Cs2Ce2S5 (Cmce) / r²SCAN+rVV10 / elastic stiffness C44: 32.1 GPa / elastic stiffness C55: 15.4 GPa / elastic stiffness C66: 11.9 GPa
BaPt2Zn2 (I4/mmm) / r2SCAN / elastic stiffness C11: 124 GPa / elastic stiffness C12: 57.5 GPa / elastic stiffness C13: 83.0 GPa / elastic stiffness C33: 126 GPa / elastic stiffness C44: 37.3 GPa / elastic stiffness C66: 22.6 GPa
CaSc2Te4 (Imma) / r²SCAN+rVV10 / elastic stiffness C44: 20.8 GPa / elastic stiffness C55: 21.1 GPa / elastic stiffness C66: 36.3 GPa
cesium hydrosulfide (CsSH) (I4/m) / r²SCAN+rVV10 / elastic stiffness C11: 34.8 GPa / elastic stiffness C12: 7.4 GPa / elastic stiffness C13: 10.9 GPa / elastic stiffness C33: 37.9 GPa / elastic stiffness C44: 12.0 GPa / elastic stiffness C66: 9.1 GPa
Sr3MgPt8 (R3m) / r2SCAN / elastic stiffness C11: 213 GPa / elastic stiffness C12: 105 GPa / elastic stiffness C13: 95.7 GPa / elastic stiffness C33: 231 GPa / elastic stiffness C44: 48.6 GPa / elastic stiffness C14: -6.0 GPa
ScMn5Ga7 (Imm2) / r2SCAN / elastic stiffness C44: 39.3 GPa / elastic stiffness C55: 47.1 GPa / elastic stiffness C66: 44.9 GPa
MnFe(PO4)2 (Pmn21) / r²SCAN+U and HSE06 / elastic stiffness C44: 51.4 GPa / elastic stiffness C55: 31.8 GPa / elastic stiffness C66: 3.6 GPa
Y3Mg4Au4 (Immm) / r2SCAN / elastic stiffness C11: 93.5 GPa / elastic stiffness C12: 72.5 GPa / elastic stiffness C13: 70.0 GPa / elastic stiffness C22: 93.7 GPa / elastic stiffness C23: 50.1 GPa / elastic stiffness C33: 94.5 GPa